Crystal; Symmetry; Case; Method; Remark; Result
LaSbSiO6; P312; temperature: 300; r2SCAN; -; "lattice thermal conductivity in its best direction at 300 K by the Boltzmann equation in r2SCAN 9.50 W/(m K); mean lattice thermal conductivity with one isotope of each element at 300 K by the Boltzmann equation in r2SCAN 8.82 W/(m K); share of the heat-carrying phonons' scattering that is by four-phonon collisions at 300 K by the Boltzmann equation in r2SCAN 4.4 %; free path beyond which half of the heat is carried at 300 K by the Boltzmann equation in r2SCAN 28.9 nm; lattice thermal conductivity along a at 300 K by the Boltzmann equation in r2SCAN 9.50 W/(m K); lattice thermal conductivity along b at 300 K by the Boltzmann equation in r2SCAN 9.50 W/(m K)"
Mg3V2O8; R-3m; -; r2SCAN; -; lattice thermal conductivity in its best direction at 300 K by the Boltzmann equation in r2SCAN 10.27 W/(m K)
Zn2SiS4; I-42m; -; r2SCAN; -; lattice thermal conductivity in its best direction at 300 K by the Boltzmann equation in r2SCAN 16.41 W/(m K)
Zn3Al2S6; C2; temperature: 300; r2SCAN; -; "lattice thermal conductivity in its best direction at 300 K by the Boltzmann equation in r2SCAN 11.91 W/(m K); mean lattice thermal conductivity with one isotope of each element at 300 K by the Boltzmann equation in r2SCAN 11.07 W/(m K); share of the heat-carrying phonons' scattering that is by four-phonon collisions at 300 K by the Boltzmann equation in r2SCAN 7.4 %; free path beyond which half of the heat is carried at 300 K by the Boltzmann equation in r2SCAN 213.0 nm; lattice thermal conductivity along a at 300 K by the Boltzmann equation in r2SCAN 11.12 W/(m K); lattice thermal conductivity along b at 300 K by the Boltzmann equation in r2SCAN 9.88 W/(m K)"
ThPd3; Pm-3m; temperature: 300; r2SCAN; "without scattering by electrons; metallic, and in good metals electrons carry most of the heat; the lattice part leaves out scattering by electrons, so may be too high"; "lattice thermal conductivity in its best direction at 300 K by the Boltzmann equation in r2SCAN 4.61 W/(m K); mean lattice thermal conductivity with one isotope of each element at 300 K by the Boltzmann equation in r2SCAN 4.78 W/(m K); lattice thermal conductivity along a at 300 K by the Boltzmann equation in r2SCAN 4.61 W/(m K); lattice thermal conductivity along b at 300 K by the Boltzmann equation in r2SCAN 4.61 W/(m K); lattice thermal conductivity along c at 300 K by the Boltzmann equation in r2SCAN 4.61 W/(m K)"
PbGe4O9; C2; -; r2SCAN; -; lattice thermal conductivity in its best direction at 300 K by the Boltzmann equation in r2SCAN 4.89 W/(m K)
Ag3Sn4SiP6; I-42m; temperature: 300; r2SCAN; -; "lattice thermal conductivity in its best direction at 300 K by the Boltzmann equation in r2SCAN 0.75 W/(m K); mean lattice thermal conductivity with one isotope of each element at 300 K by the Boltzmann equation in r2SCAN 0.75 W/(m K); share of the heat-carrying phonons' scattering that is by four-phonon collisions at 300 K by the Boltzmann equation in r2SCAN 31.5 %; free path beyond which half of the heat is carried at 300 K by the Boltzmann equation in r2SCAN 38.6 nm; lattice thermal conductivity along a at 300 K by the Boltzmann equation in r2SCAN 0.75 W/(m K); lattice thermal conductivity along b at 300 K by the Boltzmann equation in r2SCAN 0.75 W/(m K)"
CeHf7O16; P-42m; temperature: 300; r2SCAN; -; "lattice thermal conductivity in its best direction at 300 K by the Boltzmann equation in r2SCAN 9.03 W/(m K); mean lattice thermal conductivity with one isotope of each element at 300 K by the Boltzmann equation in r2SCAN 7.52 W/(m K); share of the heat-carrying phonons' scattering that is by four-phonon collisions at 300 K by the Boltzmann equation in r2SCAN 9.2 %; free path beyond which half of the heat is carried at 300 K by the Boltzmann equation in r2SCAN 31.5 nm; lattice thermal conductivity along a at 300 K by the Boltzmann equation in r2SCAN 9.03 W/(m K); lattice thermal conductivity along b at 300 K by the Boltzmann equation in r2SCAN 9.03 W/(m K)"